{"compound": "B4Mn2SiW2", "space_group": "Immm", "method": "r2SCAN meta-GGA", "atomic volume [Å³/atom]": 10}
{"compound": "CsCl-type LiMg", "method": "r2SCAN meta-GGA", "atomic volume [Å³/atom]": 20}
{"compound": "GaPdSr2", "space_group": "R3m", "method": "rev-vdW-DF2", "atomic volume [Å³/atom]": 33}
{"compound": "Bi28K4Pb11Sr28", "space_group": "P23", "method": "r2SCAN+rVV10", "atomic volume [Å³/atom]": 39}